Calculated properties

## Mg3GaN (space group Pm-3m)
r²SCAN results
energy of formation: -0.45 eV per atom

## Am2Ra3O5Te (space group Pmmm)
r²SCAN results
energy of formation: -2.77 eV per atom